First-principles data

With r²SCAN+rVV10 with independent particles and HSE06's gap, we obtain for Mg3CdSe4 [P-43m] an Abbe number Vd of 13.8.